C15 ZrCo2 by PBE -> unit-cell volume 327.6 Å³, number of formula units Z 8, volume per atom 13.65 Å³
orthorhombic Ba2In2Se5 (No. 61) by HSEsol -> unit cell volume (72 atoms) 2174 Å³
trigonal LuCuMgAs2 (No. 156) by PET-MAD-S 1.6 (machine-learned potential) -> conventional cell volume 99.24 Å³, number of atoms in the cell 5, volume per atom 19.85 Å³
trigonal Cd5HgSe5Te (No. 156) by PBEsol -> unit cell volume (Z = 1) 352.2 Å³
rock-salt SnTe (Fm-3m) by PET-MAD-S 1.6 (machine-learned potential) -> conventional cell volume (Z = 4) 260.7 Å³
orthorhombic ZrTiSi4 (No. 22) by PET-OMat-S (machine-learned potential) -> conventional cell volume 372.7 Å³, number of atoms in the cell 24
orthorhombic Lu5Si4 (No. 62) by r2SCAN -> unit cell volume (Z = 4) 760.0 Å³
rhombohedral Mn2Co3GaS8 (No. 166) by r2SCAN (remark: not the ground state) -> unit cell volume (hexagonal axes) 707.6 Å³, number of formula units Z 3
cubic NaBaHfBiO6 (No. 216) by PET-OMat-S (machine-learned potential) -> unit cell volume 590.8 Å³, number of atoms in the cell 40
tetragonal BiGaN2 (No. 115) by PBEsol -> cell volume V (4 atoms) 61.76 Å³
orthorhombic Fe5BiSe4 (No. 71) by PET-OMat-S (machine-learned potential) (remark: not the ground state) -> unit cell volume 361.5 Å³, number of formula units Z 2, volume per atom 18.08 Å³
monoclinic LaSc5O9 (No. 8) by PBEsol -> unit cell volume (Z = 2) 354.4 Å³, volume per atom 11.81 Å³
Cs2TiBr6 (Fm-3m) by PBEsol -> volume of the unit cell 1198 Å³, number of formula units Z 4
orthorhombic K2PdF3Cl (No. 38) by mBEEF -> unit-cell volume (14 atoms) 286.5 Å³
LiBe2SnGe (P4/nmm) by PET-OMAD-S (machine-learned potential) -> unit-cell volume (10 atoms) 159.6 Å³, volume per atom 15.96 Å³
monoclinic Ta5NbC3 (No. 8) by PBE -> cell volume 251.4 Å³, number of formula units Z 2
YGa2 (P6/mmm) by PBE0 -> volume of the conventional unit cell 62.73 Å³, number of formula units Z 1
InSiGe2C3N (Pm) by PET-MAD-S 1.6+D3(BJ) (machine-learned potential) -> unit cell volume 97.49 Å³, number of formula units Z 1, volume per atom 12.19 Å³
GeBi2Te4 (I-4m2) by PET-OMAD-S (machine-learned potential) -> unit cell volume 452.2 Å³, number of formula units Z 2
Bi2RuScO6 (P4/mmm) by r2SCAN -> cell volume (10 atoms) 128.1 Å³, volume per atom 12.81 Å³
orthorhombic InAlPSb (No. 26) by PBEsol -> cell volume 214.4 Å³, number of formula units Z 2
orthorhombic Hf3ZrO8 (No. 38) by BLYP -> unit cell volume 284.7 Å³, number of formula units Z 2
rhombohedral CuCrTe2 (No. 166) by r2SCAN -> unit cell volume (hexagonal axes, Z = 3) 330.2 Å³
rhombohedral K2SiB6As (No. 166) by r2SCAN -> cell volume V (hexagonal axes, Z = 6) 973.2 Å³